LaRuSiO$_5$ (Pbam) by r2SCAN meta-GGA → total spin moment 0.00 μB/formula unit
CrFeIr2 (P2/m) by optB88-vdW (remark: another spin order may be lower) → magnetic moment 1.05 μB/formula unit
beta-Zr$_2$N$_2$S by HSE06 hybrid DFT → magnetic moment per formula unit 0.00 μB
Li$_2$ScMnSe$_4$ (P2/m) by M06-SX → magnetic moment 4.0 μB/formula unit
Ta$_2$Al$_4$C$_5$ (R$\bar{3}$m) by r2SCAN meta-GGA → total magnetic moment 0.00 μB/formula unit
FeCrO$_2$(OH)$_2$ (R3m) by r2SCAN+rVV10 → total spin moment 0.00 μB/formula unit
elpasolite Cs$_2$KCrF$_6$ by r2SCAN meta-GGA → net moment 3.0 μB/formula unit
YCo2Ni2B (C222) by TPSS (remark: doubtful; another spin order may be lower) → magnetic moment 1.30 μB per formula unit